monoclinic Ag₂SiS₃ (space group No. 9) was studied in DFT-r2SCAN, where its electronic permittivity equals 6.23, its ionic permittivity equals 2.97, its refractive index equals 2.50, its birefringence equals 0.099, its reflectance below the gap equals 0.183 and its electronic polarisability equals 19.3 Å³ per formula unit.
Within r2SCAN+U, tetragonal CaNi₂O₄ (space group No. 141) (remark: elastically unstable) is found to have a density of 4.65 g/cm³.